| Crystal | Space group | Method | Tm 5d projected DOS at the Fermi level (states/eV per Tm atom) | Ni 3d projected DOS at the Fermi level (states/eV per Ni atom) | Sn 5s projected DOS at the Fermi level (states/eV per Sn atom) | Sn 5p projected DOS at the Fermi level (states/eV per Sn atom) |
|---|---|---|---|---|---|---|
| Tm₆Ni₂Sn intermetallic | Immm | r²SCAN | 0.78 | 0.30 | 0.030 | 0.19 |